{"compound": "calcium cobalt boride (CaCo2B2)", "space_group": "Fddd", "method": "r²SCAN", "magnitude of the Co quadrupole coupling constant [MHz]": 23.2, "Co NQR frequency ν_NQR (highest line) [MHz]": 4.78, "B-site Vzz [×10²¹ V/m²]": 1.07, "electric field gradient asymmetry η at the boron nucleus": 0.76, "magnitude of the B quadrupole coupling constant [MHz]": 1.05, "B NQR frequency ν_NQR (highest line) [MHz]": 0.574}
{"compound": "W(111)/1L-BiOI junction", "method": "r2SCAN+rVV10 with HSE06 band edges", "remark": "the sheet didn't stay whole; this method failed a lab check: a barrier's change between two contacts, against spectra", "hole Schottky barrier [eV]": 2.70}
{"compound": "GeInF5", "space_group": "C2/c", "system": "lattice fixed to that of GeBiF5", "method": "PBEsol", "static εr": 17.6}
{"compound": "Cs-Sn compound CsSn", "space_group": "I4_1/acd", "method": "r²SCAN", "elastic constant C11 [GPa]": 18.5, "elastic constant C12 [GPa]": 9.1, "elastic constant C13 [GPa]": 7.2, "elastic constant C33 [GPa]": 23.0, "elastic constant C44 [GPa]": 7.0, "elastic constant C66 [GPa]": 8.4}